Calculated properties

With a learned potential, harmonic, on a structure that the potential relaxed and DFT didn't, we obtain for orthorhombic Ca4 Ir1 Li3 N4 [Pmmm] a zero-point energy by a learned potential of 60.5 meV per atom and a vibrational entropy at 298 K by a learned potential of 256 J/(mol K).